DFT results

When rubidium praseodymium terbium telluride (Rb$_3$PrTb$_2$Te$_6$) in C2/m is calculated with r2SCAN+rVV10, the electron effective mass m$_e$* along the b direction is 0.42 m_0, the a-axis electron effective mass is 0.43 m_0 and the m$_e$* (⊥ ab) is 0.72 m_0.
When C$_{22}$H$_{16}$N$_2$ in P-1 is calculated with r2SCAN+rVV10, the m$_e$* at 4° from b is 1.2 m_0, the electron effective mass along a direction 21° from [100] is 2.1 m_0 and the electron effective mass at 16° from c* is 5.0 m_0.
We ran r²SCAN on InSbO4 in Cmmm and found that its electron effective mass along c is 0.20 m_0, its a-axis electron effective mass is 0.22 m_0 and its electron effective mass m$_e$* along the b direction is 0.28 m_0.
We ran r²SCAN on potassium barium aluminum fluoride (KBa$_2$Al$_2$F$_{11}$) in I4/mmm and found that its electron eff. mass (ab plane) is 0.63 m_0 and its electron effective mass along c is 0.59 m_0.
When Tl$_3$Sb$_2$AsTe$_6$ in C2/m is calculated with r2SCAN+rVV10, the electron effective mass along a direction 19° from [100] is 0.11 m_0, the electron effective mass m$_e$* along the b direction is 0.13 m_0 and the electron effective mass at 19° from c* is 0.15 m_0.
We ran r2SCAN+U on bismuth tin molybdenum oxide (BiSnMoO$_6$) in P4$_2$nm and found that its electron eff. mass (ab plane) is 2.2 m_0 and its electron effective mass along c is 4.9 m_0.
When actinium nickel fluoride (AcNiF$_6$) in C2/m is calculated with r2SCAN+U, the electron effective mass along a direction 2° from [100] is 1.0 m_0, the electron effective mass at 2° from c* is 3.0 m_0 and the electron effective mass m$_e$* along the b direction is 4.2 m_0.
We ran r2SCAN+rVV10 on TlPmGeCl6 in P-31c and found that its electron eff. mass (ab plane) is 2.4 m_0 and its electron effective mass along c is 2.1 m_0.
When C$_7$H$_5$Br$_2$NS in P2$_1$/c is calculated with r2SCAN+rVV10, the effective electron mass at 7° to the a* axis is 1.7 m_0, the electron effective mass m$_e$* along the b direction is 3.3 m_0 and the electron effective mass in a direction tilted 7 degrees from the c axis is 11 m_0.
We ran r2SCAN+U on cobalt tin oxide (CoSnO$_3$) in R3c and found that its electron eff. mass (ab plane) is 0.29 m_0 and its electron effective mass along c is 0.30 m_0.
When rubidium nickel antimonide (Rb$_2$NiSb$_2$) in Cmcm is calculated with r2SCAN+rVV10, the a-axis electron effective mass is 0.10 m_0, the electron effective mass along c is 0.85 m_0 and the electron effective mass m$_e$* along the b direction is 24 m_0.
When CaSiN2 in Pna21 is calculated with r²SCAN, the a-axis electron effective mass is 1.4 m_0, the electron effective mass along c is 2.6 m_0 and the electron effective mass m$_e$* along the b direction is 6.2 m_0.
We ran r2SCAN+rVV10 on C$_3$H$_4$N$_6$O in P2$_1$/c and found that its electron effective mass along a direction 14° from [101] is 3.8 m_0, its electron effective mass m$_e$* along the b direction is 4.5 m_0 and its electron effective mass along a direction 21° from [10−1] is 8.7 m_0.
When rubidium cerium zinc telluride (RbCeZnTe$_3$) in Cmcm is calculated with r2SCAN+rVV10, the a-axis electron effective mass is 8.8 m_0 and the electron effective mass along c is 20 m_0.
When P2Te2S9 in Cc is calculated with r2SCAN+rVV10, the electron effective mass at 2° from c* is 1.6 m_0, the electron effective mass along a direction 2° from [100] is 2.3 m_0 and the electron effective mass m$_e$* along the b direction is 12 m_0.
We ran r2SCAN+rVV10 on C10H11N3O2 in P-1 and found that its electron effective mass along a direction 7° from [100] is 5.7 m_0 and its electron effective mass in a direction tilted 18 degrees from the c axis is 16 m_0.